Simulation summary

crystal	symmetry	system	functional	result
Cu2GeS3	Imm2	(010) surface, 11.0 Å film	DFT-PBEsol	density of states N(E) averaged over approximately E_F ± 0.2 eV 0.077 states/eV per atom
NbHf4C5	I4/m	-	OFR2	density of states N(E) averaged over approximately E_F ± 0.2 eV 0.198 states/eV per atom
InCuPtHf (110)	F-43m	thickness t = 4.6 Å	HSEsol+SOC	density of states N(E) averaged over approximately E_F ± 0.2 eV 0.526 states/eV per atom
AlCo7	Fm-3m	(001) biaxial strain, ε = +0.75%	AM05	density of states N(E) averaged over approximately E_F ± 0.2 eV 1.448 states/eV per atom; near-E_F spin polarization -49.15 %; maximum site-projected spin moment 1.347 μB; energy relative to the unstrained structure 0.892 meV per atom; direction-averaged in-plane stress σ_ip (positive for tension) 1.778 GPa
NbMo3CN3	P3m1	+2.4% biaxial strain in the (0001) plane	DFT-HSE06	density of states N(E) averaged over approximately E_F ± 0.2 eV 0.240 states/eV per atom
ordered Hf0.5Zr0.5Mo2	F-43m	at the lattice parameters of HfZrCo4	r2SCAN-L	density of states N(E) averaged over approximately E_F ± 0.2 eV 0.552 states/eV per atom
Nb3Se2	I4/mmm	+1% biaxial strain in the (001) plane	DFT (LDA)	density of states N(E) averaged over approximately E_F ± 0.2 eV 0.442 states/eV per atom
SrNb2Ir2	I4/mmm	-	DFT (LDA)	density of states N(E) averaged over approximately E_F ± 0.2 eV 0.510 states/eV per atom
PtVTiSe6	Cm	-	rev-vdW-DF2	density of states N(E) averaged over approximately E_F ± 0.2 eV 0.369 states/eV per atom; near-E_F spin polarization 73.59 %; maximum site-projected spin moment 1.017 μB
In2AgAu	P3m1	external pressure of 1 GPa	DFT-PBEsol	density of states N(E) averaged over approximately E_F ± 0.2 eV 0.337 states/eV per atom
Cd3Nb	Pm-3m	-	mBEEF	density of states N(E) averaged over approximately E_F ± 0.2 eV 0.418 states/eV per atom; mean Fermi speed 4.879 10⁵ m/s
ZnRuTi2	P4/mmm	-	DFT-PBEsol	density of states N(E) averaged over approximately E_F ± 0.2 eV 0.445 states/eV per atom; mean Fermi speed 3.028 10⁵ m/s; polycrystalline shear modulus in the Voigt-Reuss-Hill approximation 81.07 GPa; Young's modulus (Voigt–Reuss–Hill average) 209.7 GPa; elastic modulus C11 303.3 GPa; elastic modulus C12 108.7 GPa